Sc2WO6 [P42/mnm] was studied in an independent-particle absorption spectrum (r²SCAN, shifted to HSE06's gap), where its calculated energy of the absorption threshold above the fundamental gap equals 0.46 eV, its Δn at 589 nm equals 0.088 and its index of refraction n for 589 nm light equals 2.27. HfSiO4 [I41/amd] was studied in an independent-particle absorption spectrum (r²SCAN, shifted to HSE06's gap), where its calculated energy of the absorption threshold above the fundamental gap equals 0.37 eV, its Δn at 589 nm equals 0.057 and its index of refraction n for 589 nm light equals 1.88.